Computed values

[r²SCAN] BiAl31N32 [P-43m]: volume of the conventional unit cell (Z = 1) = 684.2 Å³, volume per atom = 10.69 Å³
[r²SCAN] KHf3TaC3S2 [R3m, No. 160]: unit cell volume (hexagonal axes) = 458.4 Å³, number of formula units Z = 3